Calculated properties

At the r2SCAN level, Zn4MnSe5 (Cm, no. 8) shows a spacing between the uppermost valence band and the next one of like spin of 0.01 eV.

According to r2SCAN, Ba2YCu2InO7 (P4/mmm) has a spacing between the uppermost valence band and the next one of like spin of 0.00 eV.